First-principles data

We ran r2SCAN on Ni3Cu in C2/m and found that its 44 component of the elastic stiffness tensor in Voigt notation is 116 GPa, its 55 component of the elastic stiffness tensor in Voigt notation is 93.0 GPa, its 66 component of the elastic stiffness tensor in Voigt notation is 68.0 GPa, its 15 component of the elastic stiffness tensor in Voigt notation is 16.7 GPa, its 25 component of the elastic stiffness tensor in Voigt notation is 29.5 GPa and its 35 component of the elastic stiffness tensor in Voigt notation is -47.0 GPa. We ran r2SCAN on Ni6GaSn in P4/mmm and found that its 11 component of the elastic stiffness tensor in Voigt notation is 274 GPa, its 12 component of the elastic stiffness tensor in Voigt notation is 150 GPa, its 13 component of the elastic stiffness tensor in Voigt notation is 156 GPa, its 33 component of the elastic stiffness tensor in Voigt notation is 261 GPa, its 44 component of the elastic stiffness tensor in Voigt notation is 118 GPa and its 66 component of the elastic stiffness tensor in Voigt notation is 118 GPa. When La8IrIn2 in C2/m is calculated with r2SCAN, the 11 component of the elastic stiffness tensor in Voigt notation is 60.5 GPa, the 12 component of the elastic stiffness tensor in Voigt notation is 28.7 GPa, the 13 component of the elastic stiffness tensor in Voigt notation is 32.9 GPa, the 22 component of the elastic stiffness tensor in Voigt notation is 69.2 GPa, the 23 component of the elastic stiffness tensor in Voigt notation is 28.0 GPa and the 33 component of the elastic stiffness tensor in Voigt notation is 77.6 GPa. When Y6P2Te3Se in C2/m is calculated with r2SCAN+rVV10, the 46 component of the elastic stiffness tensor in Voigt notation is -9.7 GPa.